crystal  space group  functional  largest longitudinal piezoelectric stress constant [C/m2]  max. longitudinal piezo coefficient d [pC/N]  largest shear component of the piezoelectric strain tensor [pC/N]  magnitude of the hydrostatic piezoelectric strain constant [pC/N]  longitudinal piezoelectric g constant maximised over direction [mV m/N]  maximum piezoelectric coupling k² for the thickness mode [%]
Ga2SiS  I-42d  r2SCAN  0.46  4.3  8.1  0.0  34.3  1.2
Fe3Al2Si3O12  Cc  r²SCAN+U and HSE06  0.26  1.0  1.2  0.6  8.7  0.2